Calculated properties

Q: What does r2SCAN give for La2Ni2Ga (space group Immm)?
A: The La 5d contribution to N(EF) in states per eV per La atom is 0.70, the La 4f contribution to N(EF) in states per eV per La atom is 0.098, the Ni 3d contribution to N(EF) in states per eV per Ni atom is 0.46, the Ga 4s contribution to N(EF) in states per eV per Ga atom is 0.021 and the Ga 4p contribution to N(EF) in states per eV per Ga atom is 0.63.

Task: estimate the r2SCAN+rVV10 shifted to the HSE06 gap result for LaSe2F (space group Pm).
Answer: zero-frequency electronic refractive index 2.33, ε∞ 5.44, RI at 589 nm 2.46, long-wavelength Δn 0.252, Δn at 589 nm 0.474 and direct optical absorption onset E_onset at 1 μm⁻¹ 1.50 eV

Q: What does r2SCAN give for La2SbS5 (space group Pbam)?
A: The L* value is 63, the colour parameter a* is -1, the b* (CIELAB color) is -1 and the C*ab is 2.

Q: What does GFN1-xTB (tight binding) give for ordered Ge0.25Si0.75 (space group P2/m) (-1.5% biaxial strain in the (010) plane)?
A: The lowest zone-centre optic mode frequency (negative when imaginary) is 64.62 1/cm.